Calculated properties

At the HSE06 level, Ag2NiCo (P-6m2, #187) (remark: doubtful: the cell isn't fully relaxed) shows a volume of 15.3 A^3/atom.

At the r2SCAN level, Sr2CuOsO6 (I4/m) shows an electronic density of states N(EF) with SO coupling of 0.48 per eV per atom.

According to r2SCAN, CoMnY2Ge2C (Cm, #8) has an electronic DOS at the Fermi energy of 0.43 per eV per atom.

At the r2SCAN level, Al7AuSr2 (P-4m2, #115) shows a rigidity modulus of 35.9 GPa, a Young's modulus (Y) of 90.5 GPa, a transverse contraction ratio of 0.26, a D_calc of 4.29 g/cm3, a bulk modulus under hydrostatic loading of 62.9 GPa and an elastic anisotropy index Aᵁ of 0.04.

At the r2SCAN level, Sn3PtCa3Ge2 (P-62m, #189) shows a rigidity modulus of 16.4 GPa, a Young's modulus (Y) of 45.1 GPa, a transverse contraction ratio of 0.38, a D_calc of 6.35 g/cm3, a bulk modulus under hydrostatic loading of 62.3 GPa and an elastic anisotropy index Aᵁ of 7.2.

According to r2SCAN+U, Rb2MgV3F12 (C2/m) has a Rb 4p orbital occupancy per atom of 6.0, a DOS-weighted average of E − EF over occupied Rb 4p states of -12.15 eV, a V 3d orbital occupancy per atom of 3.1, a DOS-weighted average of E − EF over occupied V 3d states of -2.92 eV, a F 2p orbital occupancy per atom of 5.7 and a DOS-weighted average of E − EF over occupied F 2p states of -6.44 eV.

At the r2SCAN level, Al4CdAs4S (R3m, #160) shows a pressure coefficient dω/dp of the highest optical phonon of 6.8 cm-1/GPa, a −∂ln ν/∂ln V for the topmost phonon mode of 1.08, a min. Grüneisen γ (modes ≥ 50 cm-1) of -1.0 and a B0 of 73 GPa.

At the r2SCAN+rVV10 level, ordered Rb0.5Na0.5YCl4 (P2/m, #10) shows a mh* along b of 4.7 m0, a hole effective mass at 5° from [101] of 7.0 m0 and a hole effective mass at 8° from [10−1] of 28 m0.

According to r2SCAN, Sn2PdNiLa (P4/nmm, #129) has a N_5d(EF) of La in states/(eV·La atom) of 0.83, a N_4f(EF) of La in states/(eV·La atom) of 0.088, a N_3d(EF) of Ni in states/(eV·Ni atom) of 0.78, a N_4d(EF) of Pd in states/(eV·Pd atom) of 0.21, a N_5s(EF) of Sn in states/(eV·Sn atom) of 0.048 and a N_5p(EF) of Sn in states/(eV·Sn atom) of 0.42.

According to r2SCAN, CoNi2Ga4 (I4/mmm) (remark: metallic, and in good metals electrons carry most of the heat) has a bulk modulus divided by modulus of rigidity of 2.31, a longitudinal speed of sound of 5.38 km s⁻¹, a vt of 2.82 km s⁻¹, an average sound velocity of 3.15 km s⁻¹, a Debye temperature θD of 397 K and a κ_min of 1.1 W/m-K.

According to r2SCAN, Gd2Pd2In (P4/mbm) has an In 5s orbital occupancy per atom of 1.2, a DOS-weighted average of E − EF over occupied In 5s states of -5.61 eV, an In 5p orbital occupancy per atom of 2.2 and a DOS-weighted average of E − EF over occupied In 5p states of -2.09 eV.

At the r2SCAN+U level, VCr2O5 (I4_1/amd, #141) shows a bulk modulus K of 183 GPa.

At the r2SCAN level, the neutral germanium vacancy (site 1 of 2) in ordered Si0.5Ge0.375Sn0.125 (Pmm2, #25) (32-atom cell) shows an average outward displacement of the defect's nearest neighbors of -0.656 Å and a maximum atomic displacement in the host lattice of 2.471 Å.

According to r2SCAN, a (0001) slab of Ga4HgP4Se (R3m, #160) (top layer a half layer of Hg, then Se) has a work function Φ of 4.82 eV.

At the r2SCAN+rVV10 level, C36H36Fe2O2S2Sn (P1) shows a hull distance of 241 meV atom⁻¹, an E_coh of 4.90 eV/atom, a D_calc of 1.75 g/cm3 and a ΔHf (incl. SOC) of -0.007 eV/atom.

According to r2SCAN+rVV10 shifted to the HSE06 gap, YPSe2S2 (P-1) has a calculated offset of the absorption onset above the band gap of 0.13 eV, an optical absorption edge at 10 μm⁻¹ (direct transitions only) of 3.28 eV, an α_dir(589 nm) of 0.00 per μm and an ideal PCE at 0.5 μm absorber thickness (direct transitions only) of 9.8 %.

At the r2SCAN level, CuLa2LiO2S2 (P-4m2, #115) (-1.6% biaxial strain in the (100) plane) shows a lowest optical phonon frequency at Γ (imaginary shown as negative) of 74.13 1/cm, a one-third of the trace of the high-frequency dielectric tensor of 5.830 and a long-wavelength index of refraction (isotropic average) of 2.414.

At the r2SCAN+rVV10 shifted to the HSE06 gap level, K2PaI2Br4 (C2/m) shows an optical absorption edge at 1 μm⁻¹ (direct transitions only) of 4.45 eV, a calculated offset of the absorption onset above the band gap of 1.20 eV, an optical absorption edge at 10 μm⁻¹ (direct transitions only) of 5.47 eV, an α_dir(589 nm) of 0.00 per μm and an ideal PCE at 0.5 μm absorber thickness (direct transitions only) of 0.1 %.

At the PET-OMat-S (machine-learned potential) level, Fe2MoGe (Ama2, #40) (remark: without LO-TO splitting) shows an ω_max(Γ) of 314 1/cm.

According to r2SCAN, CdCoNiIn (F-43m) (remark: not the ground state) has a net magnetic moment μ of 0.38 Bohr magnetons per atom.

At the r2SCAN level, CoFe2Ti3 (P-3m1, #164) shows a rigidity modulus of 89.0 GPa, a Young's modulus (Y) of 221 GPa, a transverse contraction ratio of 0.24, a D_calc of 6.61 g/cm3, a bulk modulus under hydrostatic loading of 143 GPa and an elastic anisotropy index Aᵁ of 0.05.

At the r2SCAN level, LaBaSi4N7 (P6_3mc, #186) (at 600 K) shows a cutoff frequency for 50% of the phonon heat transport of 63 1/cm and a cutoff frequency for 90% of the phonon heat transport of 461 1/cm.

According to r2SCAN, Tl2I3O9 (P-1, #2) has a bulk modulus divided by modulus of rigidity of 1.93, a longitudinal speed of sound of 2.84 km s⁻¹, a vt of 1.57 km s⁻¹, an average sound velocity of 1.75 km s⁻¹, a Debye temperature θD of 201 K and a κ_min of 0.49 W/m-K.

According to r2SCAN, Ta3SnS6 (P6_3/mcm, #193) has an imaginary part of the interband dielectric function at 0.5 eV of 6.7, an imaginary part of the interband dielectric function at 0.75 eV of 1.8, an imaginary part of the interband dielectric function at 1 eV of 2.1, an imaginary part of the interband dielectric function at 1.25 eV of 1.7, an imaginary part of the interband dielectric function at 1.5 eV of 2.0 and an imaginary part of the interband dielectric function at 2 eV of 8.2.